Computed values

Task: estimate the DFT (r2SCAN) result for Ba4Si23 in Pm-3n.
Answer: bulk modulus B_0 81 GPa
In the lab, it shows a bulk modulus of 93 GPa (clathrate, 298 K, XRD).

Q: What does DFT (r2SCAN) give for orthorhombic Mo3W2Ta3 in Immm?
A: The Ta 5d contribution to N(E_F) in states per eV per Ta atom is 0.28, the W 5d contribution to N(E_F) in states per eV per W atom is 0.31 and the Mo 4d contribution to N(E_F) in states per eV per Mo atom is 0.42.